Calculated properties

Within DFT (r2SCAN), NbW3 (Fm-3m) is found to have an unscreened plasma energy of the conduction electrons of 7.20 eV, a lowest plasmon energy ħω_pl of 15.25 eV, a plasmonic figure of merit −ε′/ε″ at 633 nm of 0.20, a solar absorptance at zero transmittance of 36 %, a visible light transmittance of a 10 nm film of 21 % and an average imaginary part of the interband relative permittivity (800–2500 nm) of 32.

Within r²SCAN+rVV10, Sn(SO4)2·2H2O (P21/c, No. 14) is found to have a ∂Eg/∂p of 83.4 meV/GPa, a calculated dE_g/d ln V of -2.57 eV, a calculated direct-gap volume deformation potential aV of -2.71 eV and a bulk modulus of elasticity of 30.8 GPa.

Within r²SCAN+rVV10, hexagonal YSi2(11-20) on a hexagonal InN(10-10) substrate is found to have a closest atomic contact across the interface of 1.76 Å and an interface dipole potential of -0.78 eV.

Within r²SCAN+rVV10, matlockite-type PbBrF(001) on an InSe(0001) [P63/mmc] substrate is found to have an ideal work of separation of 0.184 J m-2, a closest atomic contact across the interface of 3.60 Å and an interface dipole potential of -0.0225 eV.

Ge4SSe2Te (C2/m) was studied in hybrid DFT (HSE06), where its calculated minimum vertical band gap equals 0.383 eV.

Within DFT (r2SCAN), Ca2Hf3O8 (calcium hafnium oxide) (C2/m, No. 12) is found to have a principal EFG component Vzz at the Ca site of -1.44 ×10²¹ V/m², a (Vxx − Vyy)/Vzz at the Ca site of 0.51, a Ca NQCC (absolute value) of 1.42 MHz and a highest NQR transition frequency for Ca of 0.296 MHz.

Antimony at the germanium position in Ge2SnTe4 (P-1, No. 2) (on 1 of 10 sublattice sites) was studied in SG4, where its density of states within about 0.4 eV of the Fermi energy equals 0.395 states/eV per atom.

Within DFT (r2SCAN), intermetallic Li3Ca2YbPb3 (P-6m2, No. 187) is found to have a Ca 3d contribution to N(EF) in states per eV per Ca atom of 0.20, an Yb 5d contribution to N(EF) in states per eV per Yb atom of 0.23, an Yb 4f contribution to N(EF) in states per eV per Yb atom of 3.23, a Pb 6s contribution to N(EF) in states per eV per Pb atom of 0.007 and a Pb 6p contribution to N(EF) in states per eV per Pb atom of 0.41.

Within optB86b-vdW, silicon monotelluride (R3m, No. 160) is found to have an atomic volume of 25 A^3/atom.

Within DFT (r2SCAN), intermetallic Rh6CuAl5 (Cmmm, No. 65) is found to have a Drude plasma frequency of 4.31 eV, a square root of the mean-square Fermi velocity of 6.19 ×10⁵ m/s, a figure of merit ρ0λ of 18.0 ×10⁻¹⁶ Ω m², a minimum plasma energy ħω_p of 4.02 eV, a max. plasma freq. of 4.49 eV and a ρ × λ (best axis) of 16.9 ×10⁻¹⁶ Ω m².

The (11-21) facet of Ce2Mg6Si3 (cerium magnesium silicide) (P-62m, No. 189) was studied in DFT (r2SCAN), where its r²SCAN adsorption energy of H equals -0.81 eV, its r²SCAN adsorption energy of S equals -2.95 eV and its difference in adsorption energies (H minus S) at the r²SCAN level equals 2.14 eV.

Within DFT (r2SCAN), ordered Mg0.5Zn0.5Se (R3m, No. 160) is found to have a lattice parameter a of 4.101 Å, a c-axis length of 20.17 Å, a calculated density of 4.199 g/cm^3 and a mean distance to the closest neighbouring atom of 2.484 Å.

Within hybrid DFT (HSE06), BaBS3 (P1) is found to have a calculated lowest direct bandgap of 2.53 eV and a calculated energy gap including spin-orbit interaction of 2.49 eV.

Within r²SCAN+rVV10, OsTe2 (Pnnm) is found to have an E_f of -0.2 eV atom⁻¹.

Within hybrid DFT (HSE06), sulfur at the carbon position adjacent to magnesium at the silicon position in 4H-silicon carbide is found to have an E_bind (Mg(Si)[−] + S(C)[2+] -> (Mg(Si)–S(C))[+], energy released on pairing) of 1.85 eV and an E_bind (Mg(Si)[2−] + S(C)[2+] -> (Mg(Si)–S(C))[0], energy released on pairing) of 2.62 eV.

WIrB4 (tungsten iridium boride) (P-6m2, No. 187) was studied in DFT (r2SCAN), where its bulk resistivity times mean free path along the axis where the product is largest equals 17.4 ×10⁻¹⁶ Ω m².